Calculated properties

## NaBaGeTaO6 (space group F-43m, No. 216)
DFT (r2SCAN) results
heat of formation: -2.62 eV/atom

## Cu2HfIn (space group Fm-3m), (211) surface
DFT (r2SCAN) results
workfunction: 3.98 eV

## IrPt2RbSe6 (space group P6_3/mcm, No. 193)
r²SCAN+rVV10 results
modulus of rigidity (G): 17 GPa
modulus of elasticity in tension: 43 GPa

## Ga5AlAs5Sb (space group Cm), P substituting for Sb, 1 in 4
GW (G₀W₀@r²SCAN) results
theoretical largest E_g near the Fermi energy: 1.519 eV
theoretical E_gap (HOMO-LUMO): 1.519 eV

## SnIrHfLi (space group F-43m, No. 216)
BLYP results
directionally averaged hole effective mass (harmonic mean): 0.641 m0
arithmetic mean of the Voigt and Reuss shear moduli: 61.67 GPa
polycrystalline Young's modulus (Hill): 160.6 GPa
elastic constant C11: 184.7 GPa
elastic constant C12: 110.6 GPa

## AlCo4Ti5 (space group P4/mmm, No. 123), (110) plane strained biaxially by -3%, remaining dimensions unchanged
DFT (PBEsol) results
mean distance to the closest neighbouring atom: 2.486 Å
minimum distance from Al to its nearest neighbors: 2.727 Å
first-shell Al bond distance (max.): 2.831 Å

## KAuPSe2S (space group C2/m)
r²SCAN + SOC results
VB spin splitting: 0.00 meV
valence-band spin-splitting coefficient α: 0.00 eV Å
energy separation of the spin-split conduction bands: 0.00 meV
SOC-induced spin-splitting parameter α (conduction band): 0.00 eV Å

## Bi2Si3O9 (space group P6_3/m, No. 176), Al substitutional on Si
r²SCAN with HSE06 band edges results
remark: further charges may be stable
luminescence band width at 300 K for capture of an electron by the defect with charge 0: 0.71 eV

## EuRb2Br4 (space group Pbam, No. 55)
r²SCAN+rVV10 results
splitting between the top valence band and the next same-spin band: 0.00 eV

## Fe2Sm2O3Se2 (space group I4/mmm, No. 139)
DFT (r2SCAN) results
per-atom electron population of the occupied Se(4p) states: 4.9
normalized first moment of the occupied Se 4p projected density of states about the VBM: -3.22 eV

## Fe4ZrMg (space group F-43m, No. 216)
r²SCAN+rVV10 results
remark: doubtful: the average over energy may be far from the value at the Fermi level itself, and can even change the other way
electronic density of states near the Fermi level (within about 0.2 eV): 0.917 states/eV per atom

## monoclinic HfO2 (space group P2_1/c, No. 14), Sc substitutional on Hf paired with a H interstitial defect
hybrid DFT (HSE06) results
E_b (energy cost of separating the pair) for Fermi level in the middle of the gap: 0.50 eV
E_b (energy cost of separating the pair) for Fermi level at the conduction band minimum: -0.13 eV
E_b (energy cost of separating the pair) for neutral pair from neutral constituents: 5.39 eV

## GaY4C2S (space group P-6m2, No. 187)
DFT (r2SCAN) results
plasma frequency: 2.49 eV
v_F,rms: 2.68 ×10⁵ m/s
product of electrical resistivity ρ and carrier mean free path λ: 38.9 ×10⁻¹⁶ Ω m²
minimum plasma frequency: 0.36 eV
largest intraband plasma frequency: 3.04 eV
ρ_0λ along the best axis: 27.4 ×10⁻¹⁶ Ω m²

## Ga6CaSe10 (space group C2, No. 5)
hybrid DFT (HSE06) results
theoretical bandgap: 2.45 eV

## Ir2Si (space group I4/mmm, No. 139), at the lattice parameters of Pt2Si
MACE-MPA-0 (machine-learned potential) results
remark: doubtful
compression modulus: 202 GPa

## BeNi2V (space group P6_3/mmc, No. 194), (11-20) slab, spin-restricted
DFT (PBEsol) results
workfunction: 4.91 eV

## YAg (110) [Pm-3m]/Ge2Sb2Te5 (0001) [P-3m1]
r²SCAN+rVV10 with HSE06 band edges results
remark: this method failed a lab check: a barrier's change between two metals on one substrate
Schottky barrier height for electrons: -0.21 eV
Schottky barrier height for holes: 0.54 eV

## Al2BeCSe2 (space group I-4m2, No. 119)
hybrid DFT (HSE06) results
theoretical bandgap: 1.74 eV

## Ti2La2SiO9 (space group C2/m, No. 12), (010) slab, outermost layer Ti (out of TiO4), subsurface 4 O (out of TiO4) and O, from the bulk band edges
DFT (r2SCAN) results
surface electron affinity: 3.87 eV

## MgSe2O5 (space group Pbcn, No. 60), C substitutional on O, 4c lattice site at (0, 0.43, 0.25) in reduced coordinates
r²SCAN with HSE06 band edges results
remark: further charges may be stable
(2+/1+) thermodynamic transition level above the valence band edge: 1.24 eV
(2+/1+) thermodynamic transition level below the conduction band edge: 3.15 eV
(1+/0) thermodynamic transition level above the valence band edge: 2.27 eV
(1+/0) thermodynamic transition level below the conduction band edge: 2.12 eV
(0/2-) thermodynamic transition level above the valence band edge: 2.53 eV
(0/2-) thermodynamic transition level below the conduction band edge: 1.87 eV

## AlK3H6 (space group P2_1/c, No. 14)
HSEsol results
theoretical smallest direct gap: 4.01 eV
density: 1.68 g/cm³
decomposition energy ΔE_d (compound minus competing phases): 12 meV atom⁻¹

## Sn3S (space group Pmm2, No. 25)
r²SCAN+rVV10 results
average Bader volume of Sn: 26.2 Å³
average Bader volume of S: 27.3 Å³

## WNbBa2O6 (space group Fm-3m, No. 225)
r²SCAN+U and HSE06 results
high-frequency dielectric constant: 8.98
ionic dielectric constant ε_ion: 15.2
refractive index (RI): 3.00
birefringence δ: 0.000
below-gap reflectance: 0.250
clamped-ion polarisability: 24.1 Å³ per formula unit

## InP, Cu interstitial defect
hybrid DFT (HSE06) results
(1+/0) thermodynamic transition level below the conduction band edge: 0.00 eV

## Li3NaCs2As2 (space group Pm, No. 6)
r²SCAN+rVV10 results
per-atom electron population of the occupied Cs(5p) states: 5.9
normalized first moment of the occupied Cs 5p projected density of states about the VBM: -9.83 eV
per-atom electron population of the occupied As(4s) states: 1.7
normalized first moment of the occupied As 4s projected density of states about the VBM: -9.04 eV
per-atom electron population of the occupied As(4p) states: 4.9
normalized first moment of the occupied As 4p projected density of states about the VBM: -1.01 eV

## BaRhGe2 (space group Cmcm)
DFT (r2SCAN) results
spectral width of the hyperbolic regime: 0.00 eV
mean imaginary dielectric constant ε₂ due to interband transitions at wavelengths of 800 to 2500 nm: 30

## CSi3 (space group R3m, No. 160)
GFN1-xTB (tight binding) results
atomic volume: 16.3 A^3/atom

## pyrochlore Sc2Si2O7 (space group Fd-3m, No. 227)
DFT (r2SCAN) results
second-order elastic constant C11: 535 GPa
second-order elastic constant C12: 133 GPa
second-order elastic constant C44: 144 GPa

## Nb2CS2 contact to single-layer BiOI
r²SCAN+rVV10 results
work per unit area to rigidly separate the interface: 0.262 J/m^2
contact work function: 5.79 eV
E_vac(with sheet) − E_vac(without sheet): -0.144 eV

## Fe5B3 (space group I4/mcm, No. 140)
DFT (r2SCAN) results
modulus of rigidity (G): 149 GPa
modulus of elasticity in tension: 367 GPa
lateral contraction ratio ν: 0.23
density: 7.22 g/cm³
bulk modulus B: 226 GPa
universal elastic anisotropy index: 0.16

## IrTiBa (space group P4/nmm, No. 129)
DFT (r2SCAN) results
average Bader volume of Ba: 38.3 Å³
average Bader volume of Ti: 11.1 Å³
average Bader volume of Ir: 40.7 Å³

## SrMg3TiN4 (space group I41/a), V on Mg's site, site 16f at 0.02 0.41 0.06
r²SCAN with HSE06 band edges results
(0/1-) thermodynamic transition level above the valence band edge: 3.15 eV
(0/1-) thermodynamic transition level below the conduction band edge: 0.44 eV
(1-/2-) thermodynamic transition level above the valence band edge: 3.53 eV